Task: estimate the r2SCAN+U result for rhombohedral Mn5O8 [R-3].
Answer: bulk modulus B0 161 GPa

Q: What does DFT-r2SCAN give for rhombohedral B6GaO18ScSr6 [R-3] (at 600 K)?
A: The median free path ℓ of the phonons that carry heat is 12 nm, the thermal-conductivity-weighted median phonon group velocity is 3.3 km/s and the median relaxation time τ of the heat carriers is 3.6 ps.

Q: What does r2SCAN+U give for triclinic BiO7W2 [P-1]?
A: The shear modulus μ is 61 GPa and the modulus of elasticity in tension is 147 GPa.

Q: What does r2SCAN+rVV10 give for Fm-3m Al(110) on I41/amd NbBO4(100)?
A: The shortest interfacial contact distance is 1.77 angstrom and the interface dipole potential is -0.808 eV.

Task: estimate the r2SCAN+rVV10 with HSE06 band edges result for V on Zn's site in HgZn3Te4 [Pmn21] (site 2a at 0 0.83 0.5, in the growth that favours it most) (remark: further charges may be stable).
Answer: defect formation energy with EF halfway between the VBM and CBM 1.12 eV

Q: What does DFT-r2SCAN give for cubic GePdV6 [Pm-3]?
A: The average net Bader charge per V atom is 0.54 e, the average net Bader charge per Pd atom is -1.82 e and the average net Bader charge per Ge atom is -1.43 e.

Q: What does r2SCAN+rVV10 give for tetragonal AtFPb [P4/nmm]?
A: The effective mass of electrons is 0.37 m₀.

Task: estimate the r2SCAN+SOC result for Co2PdZn8 [Immm].
Answer: m_orb(Co) for M ∥ b 0.073 Bohr magnetons

Q: What does r2SCAN+rVV10 give for orthorhombic InPaS5Tl2 [Cmc21]?
A: The closest In–S contact distance is 2.39 angstrom, the closest Pa–S contact distance is 2.56 angstrom and the closest Tl–S contact distance is 3.00 angstrom.

Task: estimate the DFT-HSE06 result for Sn on In's site next to interstitial F in InGaZnO4 [P2/m] (an ordered alloy) (remark: Sn_In–F_i(0) is lower with its parts further apart; Sn_In–F_i can rearrange into a lower defect).
Answer: net magnetic moment of the defect with charge 0 0 Bohr magnetons

Task: estimate the DFT-r2SCAN result for tetragonal BaO4Pd2 [I41/a].
Answer: V/N 14.6 Å³/atom

Q: What does DFT-r2SCAN give for scheelite-type zirconium germanate?
A: The absolute value of the nuclear quadrupole coupling constant of germanium is 38.0 MHz, the highest NQR transition frequency for Ge is 6.33 MHz, the electric field gradient Vzz at O is 9.14 ×10²¹ V/m², the oxygen electric field gradient (EFG) asymmetry parameter is 0.53, the absolute value of the nuclear quadrupole coupling constant of oxygen is 5.66 MHz and the highest NQR transition frequency for O is 1.62 MHz.